First-principles data

Compound; Space group; Method; Result
hexagonal CoCu₃; P6̄m2, hexagonal; EAM (force field); unit cell volume (4 atoms) 46.97 Å³
tetragonal In₂BC₂; I4/mmm, tetragonal; MS-B86bl; "unit cell volume 136.7 Å³; number of formula units Z 2"
monoclinic Y₆Se₃S₂; C2/m, monoclinic; r²SCAN; "unit cell volume 531.1 Å³; number of formula units Z 2"
monoclinic Fe₂Co₅; C2/m, monoclinic; PBEsol; unit cell volume (14 atoms) 146.7 Å³
HfTi2; C2/m; PET-OMat-S (machine-learned potential); "unit cell volume 229.1 Å³; number of formula units Z 4"
orthorhombic Ca₂Mg₂SiGe; Pmc2₁, orthorhombic; PBEsol; "unit cell volume 270.0 Å³; number of formula units Z 2; volume per atom 22.50 Å³"
TaFeNi2; Amm2; BEEF-vdW; unit cell volume (16 atoms) 199.4 Å³
InGaTe3; Cmc21; SCAN+rVV10; "unit cell volume 641.7 Å³; number of atoms in the cell 20; volume per atom 32.09 Å³"
monoclinic ScInGa₃AlN₆; Cm, monoclinic; PBEsol; "unit cell volume 295.5 Å³; number of atoms in the cell 24; volume per atom 12.31 Å³"
tetragonal Ti₂Rh₄GaSb; P4/mmm, tetragonal; r²SCAN; unit cell volume (Z = 1) 118.4 Å³
rhombohedral HgInBiSe; R3m, rhombohedral; LDA; "unit cell volume (hexagonal axes) 386.7 Å³; number of formula units Z 3"
Sc2LiGa; I4/mmm; PBEsol; unit cell volume (8 atoms) 148.7 Å³